Computed values

compound  symmetry  system  method  remark  result
Ag2MnGeSe4  I-4  -  r²SCAN  -  density 5.36 g/cm³; energy above competing phases -1 meV/atom; cohesive energy 3.29 eV/atom
Zr(SeO4)2  Pnma  -  r²SCAN  -  formation energy -1.44 eV per atom
ThNiCd  Cmcm  -  r²SCAN  -  states at the Fermi level per eV per atom of its element (Th 6d) 0.62; states at the Fermi level per eV per atom of its element (Th 5f) 0.21; states at the Fermi level per eV per atom of its element (Ni 3d) 0.21; states at the Fermi level per eV per atom of its element (Cd 4d) 0.006
Lu2GeO5  Pnma  -  r²SCAN  -  rms displacement along one axis at 0 K (Lu) 0.029 Å; rms displacement along one axis at 0 K (Ge) 0.032 Å; rms displacement along one axis at 0 K (O) 0.053 Å
kesterite Cu2ZnGeTe4  -  -  HSE06+D3  -  bulk modulus in HSE06 60 GPa; shear modulus in HSE06 27 GPa; Young's modulus in HSE06 70 GPa; mean sound speed 2.332 km/s; shear modulus of the softest plane and direction 16.8 GPa
Hf2Co5AlB2  P4/mbm  -  r²SCAN  -  plasma frequency 2.84 eV; rms Fermi velocity 3.64 ×10⁵ m/s; resistivity times mean free path 23.5 ×10⁻¹⁶ Ω m²; lowest plasma frequency 1.75 eV; highest plasma frequency 4.26 eV; resistivity times mean free path along best axis 11.8 ×10⁻¹⁶ Ω m²
Sr2LaInO  P4/mmm  -  r2SCAN+rVV10  -  wavelength (dip in reflectance) 410 nm; reflectance (dip in reflectance) 36 %
Rb2Pu2O7  Imma  -  HSE06  -  calculated least direct gap 2.32 eV
Ta4AuC2P  P-6m2  -  PET-OMat-S (machine-learned potential)  -  lowest optical phonon at the zone centre (negative if imaginary) 68.04 cm⁻¹
LaSiO3F  P-62c  -  r²SCAN  -  static dielectric constant 11.6
C6H3FeN2O5  C2/c  -  r2SCAN+rVV10  -  electron density of states mass 17 m_e; effective density of conduction states at 300 K 1.8e+21 per cm³; distance to the next conduction band of its spin 0.00 eV; hole mass 21 m_e; hole density of states mass 9.5 m_e; effective density of valence states at 300 K 7.3e+20 per cm³
TaAu2  Immm  -  r²SCAN  -  bulk modulus 206 GPa
triclinic BiNbO4  -  Nb self-interstitial  HSE06  further charges may be stable  transition level above valence band (+1/0) 3.04 eV; transition level below conduction band (+1/0) 0.80 eV; transition level above valence band (0/-1) 3.35 eV; transition level below conduction band (0/-1) 0.50 eV
Ni3InGa2  P6/mmm  -  r²SCAN  -  nearest neighbours (Ni–Ga) 2.45 Å; nearest neighbours (Ni–In) 2.56 Å
In2CrTe4  P-3m1  -  r2SCAN+rVV10  -  band centre from the Fermi level (filled shells, Te 5s) -12.03 eV; electrons per atom (filled shells, Te 5p) 4.4; band centre from the Fermi level (filled shells, Te 5p) -3.51 eV
Sc2Au7Zn12  P-3  -  r²SCAN  -  formation energy -0.32 eV per atom